Computed values

Rb2PbUS4 in P2/m
functional: HSE
calculated bandgap energy: 2.48 eV

ScSi2TaO8 in I-4m2
functional: SG4
calculated bandgap energy: 3.69 eV

Cs2WBrF6 in C2/m
functional: r2SCAN+U
calculated bandgap energy: 2.00 eV

Mn2Rh2O7 in Fd-3m
functional: HSE
calculated bandgap energy: 0.00 eV